{"compound": "Fe7Pd", "space_group": "Im-3m, No. 229", "method": "PET-OMat-S (machine-learned potential)", "unit-cell volume (Z = 2) [Å³]": 196.6}
{"compound": "Ti2CrRh", "space_group": "P4/mmm, No. 123", "method": "r2SCAN", "unit-cell volume (4 atoms) [Å³]": 57.64}
{"compound": "Ba2TiSnO6", "space_group": "P4/mmm", "method": "PET-OMat-S (machine-learned potential)", "unit-cell volume (Z = 1) [Å³]": 139.1, "volume per atom [Å³]": 13.91}
{"compound": "Ni4GeSi", "space_group": "P-6, No. 174", "method": "r2SCAN", "unit-cell volume [Å³]": 204.5, "number of formula units Z": 3}
{"compound": "C10H6As4O4", "space_group": "Fmmm, No. 69", "method": "rVV10", "unit-cell volume (96 atoms) [Å³]": 1432}
{"compound": "TiMo2VTe8", "space_group": "Pmm2, No. 25", "method": "rev-vdW-DF2", "unit-cell volume [Å³]": 304.9, "number of formula units Z": 1}
{"compound": "BiSeI", "space_group": "Pnma, No. 62", "method": "r²SCAN0", "unit-cell volume [Å³]": 415.9, "number of formula units Z": 4}
{"compound": "Ni5Pt6Sn", "space_group": "Immm, No. 71", "method": "r2SCAN", "unit-cell volume (Z = 2) [Å³]": 331.7}
{"compound": "CaHg3F8", "space_group": "Pm-3m", "method": "mBEEF", "unit-cell volume [Å³]": 175.0, "number of formula units Z": 1}
{"compound": "AuIrS2", "space_group": "R-3m", "method": "r2SCAN", "unit-cell volume (hexagonal axes) [Å³]": 231.4, "number of atoms in the cell": 12}
{"compound": "MgZnGeO4", "space_group": "I212121, No. 24", "method": "MACE-MPA-0 (machine-learned potential)", "unit-cell volume (28 atoms) [Å³]": 353.6}
{"compound": "Fe2O3", "space_group": "R-3c, No. 167", "method": "MACE-MPA-0 (machine-learned potential)", "unit-cell volume (hexagonal axes, 30 atoms) [Å³]": 327.2, "volume per atom [Å³]": 10.91}
{"compound": "CrSbO2F2", "space_group": "C2/c", "method": "PBE+U", "unit-cell volume (24 atoms) [Å³]": 328.6}
{"compound": "SiSe", "space_group": "Cmc21, No. 36", "method": "rev-vdW-DF2", "unit-cell volume (Z = 4) [Å³]": 195.8}
{"compound": "awaruite (FeNi3)", "method": "r²SCAN+D4", "unit-cell volume (Z = 1) [Å³]": 43.00}
{"compound": "Ag3AuS2", "space_group": "R-3m, No. 166", "method": "r2SCAN", "unit-cell volume (hexagonal axes, 18 atoms) [Å³]": 458.5}
{"compound": "LaW2SiGeC", "space_group": "P4mm, No. 99", "method": "r²SCAN+SOC", "unit-cell volume [Å³]": 99.96, "number of formula units Z": 1}
{"compound": "CaCu2Ga2", "space_group": "I4/mmm, No. 139", "method": "r2SCAN", "unit-cell volume (10 atoms) [Å³]": 176.1}
{"compound": "LuAuSn", "space_group": "F-43m", "method": "PET-OMAD-S (machine-learned potential)", "unit-cell volume (Z = 4) [Å³]": 283.7, "volume per atom [Å³]": 23.64}
{"compound": "Y11Fe12C18", "space_group": "I-43m, No. 217", "method": "r2SCAN", "unit-cell volume (Z = 2) [Å³]": 1045, "volume per atom [Å³]": 12.74}
{"compound": "Ta3MnRu2", "space_group": "P4/mmm, No. 123", "method": "r²SCAN+rVV10", "unit-cell volume (6 atoms) [Å³]": 90.46, "volume per atom [Å³]": 15.08}
{"compound": "In4TeSe2S", "space_group": "P3m1", "method": "LDA", "unit-cell volume [Å³]": 225.7, "number of formula units Z": 1}
{"compound": "BaTaO3", "space_group": "Pm-3m, No. 221", "method": "r2SCAN", "unit-cell volume (5 atoms) [Å³]": 68.71}
{"compound": "Ag2BiNbO6", "space_group": "R-3, No. 148", "method": "PET-OMat-S (machine-learned potential)", "unit-cell volume (hexagonal axes) [Å³]": 401.8, "number of formula units Z": 3}
{"compound": "Cr2WPt", "space_group": "Ama2", "method": "PBEsol", "unit-cell volume (16 atoms) [Å³]": 215.5}
{"compound": "SnGe7", "space_group": "I-42m, No. 121", "method": "PET-OMAD-S (machine-learned potential)", "unit-cell volume (16 atoms) [Å³]": 386.7}
{"compound": "InAlB2As4", "space_group": "I-42m", "method": "B1WC", "unit-cell volume [Å³]": 299.5, "number of formula units Z": 2, "volume per atom [Å³]": 18.72}
{"compound": "Fe8Ir", "space_group": "I4/mmm", "method": "r2SCAN", "unit-cell volume [Å³]": 218.8, "number of atoms in the cell": 18}
{"compound": "Ge2Si", "space_group": "C2/m, No. 12", "method": "Tersoff (force field)", "unit-cell volume (12 atoms) [Å³]": 260.6}
{"compound": "ScFe6Ga6", "space_group": "P6/mmm, No. 191", "method": "r2SCAN", "unit-cell volume (13 atoms) [Å³]": 180.6}
{"compound": "Cr8PaTiSn7As7O48", "space_group": "C2", "method": "r²SCAN+U", "unit-cell volume [Å³]": 1516, "number of atoms in the cell": 144}
{"compound": "Hf2Ti2CN", "space_group": "Cmmm", "method": "HSE06", "unit-cell volume (12 atoms) [Å³]": 169.6}